First-principles data

Q: What does PBE give for rock-salt rubidium hydride?
A: The total magnetic moment per formula unit is 0.00 μB.

Q: What does r²SCAN give for MnFeNi₆ [Cmmm, #65] (remark: another spin order may be lower)?
A: The total magnetic moment is 10.86 μB per formula unit.